Calculated properties

Crystal	Symmetry	Functional	Remark	Net moment [μB/formula unit]
CuNi7S16	P-1	HSEsol	the magnetic order is undecided	1.00
triclinic VNa4F7	P1	r2SCAN	another spin order may be lower	2.00
orthorhombic Ga3Sc2	Fdd2	r2SCAN	-	0.00
tetragonal VTi3O8	P-4m2	PBE	another spin order may be lower	0.99
trigonal MnBi2GeTe5	P3m1	rev-vdW-DF2	another spin order may be lower	5.00
YBi	Pm-3m	r2SCAN	-	0.07
trigonal Cr2SrSb2	P-3m1	HSE06	another spin order may be lower	8.0
rhombohedral InKO2	R-3m	r2SCAN+rVV10	-	0.00
cubic MoVZr2	Fm-3m	PBEsol	not the ground state	2.74
monoclinic ZnGe2O5	P2_1/c	r2SCAN	-	0.00
cubic Pt4Co3LiO12	Im-3	PBE+U	another spin order may be lower	2.72
Co3GaSn5	C2/m	r2SCAN	-	1.14
trigonal Mo4As2Se11	P3	r2SCAN+D4	-	0.00
tetragonal Gd2AsO2	I4/mmm	r2SCAN	another spin order may be lower	13.98
spinel MgSc2Se4	Fd-3m	r2SCAN	-	0.00
orthorhombic Be2P2O7	Pnma	r2SCAN	-	0.00
2H-ScCuO2	-	r2SCAN	-	0.00
orthorhombic Zn5Gd4Ge6	Cmc2_1	r2SCAN	-	0.00
ferberite (WFeO4)	P2/c	r2SCAN+U	-	0.00
T′-CuLa2O4	I4/mmm	r2SCAN	-	0.00
triclinic WTi2Al3La4Sr2O18	P-1	HSE06	-	0.00
tetragonal Ni9TiGe2	P4/mmm	r2SCAN	-	0.00
cubic AuCo3N	Pm-3m	PBEsol	-	4.20
pyrochlore Lu2V2O7	Fd-3m	r2SCAN+U	-	2.00